SrSn3Cl8 (space group Pm-3m) by r²SCAN+rVV10 -> energy above hull 59 meV/atom, cohesive energy 3.49 eV/atom, density 3.70 g/cm³, formation energy with spin-orbit coupling -1.583 eV/atom
ZnHg2Te3 (space group Cmc21) by r2SCAN -> energy of mixing from ZnTe and HgTe in the P63mc structure 3.281 meV/atom
orthorhombic CeMg₂TiN₄ (space group Pmn2₁) by r2SCAN -> electron mass (along a) 5.3 m_e, electron mass (along b) 16 m_e, electron mass (along c) 26 m_e
monoclinic BiCd₂SbI₄ (space group P2/m), temperature: 300 by r²SCAN+rVV10 -> lattice thermal conductivity in its best direction at 300 K by the Boltzmann equation in r2SCAN 1.42 W/(m K), mean lattice thermal conductivity with one isotope of each element at 300 K by the Boltzmann equation in r2SCAN 0.99 W/(m K), share of the heat-carrying phonons' scattering that is by four-phonon collisions at 300 K by the Boltzmann equation in r2SCAN 12.5 %, free path beyond which half of the heat is carried at 300 K by the Boltzmann equation in r2SCAN 11.6 nm, lattice thermal conductivity along a at 300 K by the Boltzmann equation in r2SCAN 1.26 W/(m K), lattice thermal conductivity along b at 300 K by the Boltzmann equation in r2SCAN 1.42 W/(m K)